{"formula": "SrAl2O4", "sg": "Pnma", "case": "at 2.5 GPa", "xc": "DFT (r2SCAN)", "largest Sr–ligand distance in the first coordination shell [Å]": 2.584, "volumetric change [%]": -1.306}